formula	symmetry	case	functional	remark	result
tetragonal MgCoPt2	P4/mmm	-	DFT (r2SCAN)	-	number of electrons in occupied 3d states per Co atom 7.6; occupied Co 3d band center relative to the Fermi level -2.69 eV; number of electrons in occupied 5d states per Pt atom 9.2; occupied Pt 5d band center relative to the Fermi level -3.49 eV
triclinic BiCoF6	P-1	-	r2SCAN+U	-	number of electrons in occupied 6s states per Bi atom 1.9; occupied Bi 6s band centre relative to the VBM -7.11 eV; number of electrons in occupied 6p states per Bi atom 0.9; occupied Bi 6p band centre relative to the VBM -4.15 eV; number of electrons in occupied 3d states per Co atom 6.6; occupied Co 3d band centre relative to the VBM -5.00 eV
orthorhombic PdSc6S4	Cmcm	-	DFT (r2SCAN)	-	Pd 4d partial density of states at the Fermi level per eV per Pd atom 0.15; Sc 3d partial density of states at the Fermi level per eV per Sc atom 0.70; S 3p partial density of states at the Fermi level per eV per S atom 0.062
rhombohedral AlGeSe	R-3m	-	r2SCAN+rVV10	-	square root of the c-axis mean-square displacement (MSD) of Al at 298 K 0.114 angstrom; rms displacement of Al perpendicular to c at 298 K 0.106 angstrom; square root of the c-axis mean-square displacement (MSD) of Ge at 298 K 0.108 angstrom; rms displacement of Ge perpendicular to c at 298 K 0.108 angstrom; square root of the c-axis mean-square displacement (MSD) of Se at 298 K 0.122 angstrom; rms displacement of Se perpendicular to c at 298 K 0.099 angstrom
monoclinic Zn3Mn3O8	C2/m	-	r2SCAN+U	-	C11 281 GPa; C12 137 GPa; C13 112 GPa; C22 271 GPa; C23 121 GPa; C33 304 GPa
tetragonal RbLi2TeI	I4mm	-	hybrid DFT (HSE06)	-	computed energy band gap 3.48 eV
orthorhombic Ti3Pd2Zn3	Immm	-	DFT (r2SCAN)	-	Bader volume averaged over Ti sites 11.5 Å³; Bader volume averaged over Pd sites 17.8 Å³; Bader volume averaged over Zn sites 16.6 Å³
hexagonal W3MoSe4S4	P-6m2	-	r2SCAN with spin–orbit coupling	The undoped crystal's own electrons and holes change the coefficient by 10 μV/K or more up to 10¹⁹ per cm³ at 900 K, and the second set's often at heavier doping and lower temperature too. Those values hang on the gap, and on giving electrons and holes the same relaxation time. r2SCAN usually makes a gap too narrow. HSE06 gives these bands a gap of 0.95 eV	number density of carriers of each sign without doping at 600 K 5.8e+16 cm⁻³; number density of carriers of each sign without doping at 900 K 1.1e+18 cm⁻³
Sc3GaB4	Pmmm	-	DFT (r2SCAN)	-	number of electrons in occupied 2p states per B atom 2.6; occupied B 2p band center relative to the Fermi level -3.65 eV
orthorhombic Cu5Sb2	Ibam	-	DFT (r2SCAN)	-	wavelength at the reflectance minimum 720 nm; reflectivity at the dip 54 %
orthorhombic BaSr2Ge4	Immm	-	DFT (r2SCAN)	-	Ba 5d partial density of states at the Fermi level per eV per Ba atom 0.24; Sr 4d partial density of states at the Fermi level per eV per Sr atom 0.46; Ge 4s partial density of states at the Fermi level per eV per Ge atom 0.055; Ge 4p partial density of states at the Fermi level per eV per Ge atom 0.34
CdI2-type NiO2	-	at 300 K	r2SCAN+U+rVV10	-	cubic-to-harmonic force ratio in percent at classical thermal displacements 12; 100 × τ_4ph⁻¹/τ_total⁻¹ for heat-carrying modes 3; percentage contribution of tunneling to thermal conductivity 0.00
HgIn4P4S	R3m	-	DFT (r2SCAN)	-	net magnetization 0.00 μB per atom
Mg2Mo3O8	R3m	-	DFT (r2SCAN)	-	crystallographic density Dx 5.23 g/cm^3; energy relative to the most stable decomposition products 94 meV/atom; atomization energy per atom 5.65 eV/atom
orthorhombic CsNaTl2Cl4	Imma	-	r2SCAN+rVV10	-	E_f -1.64 eV/atom
orthorhombic Ca2Ta2O7	Cmcm	-	DFT (r2SCAN)	-	bulk modulus B 150 GPa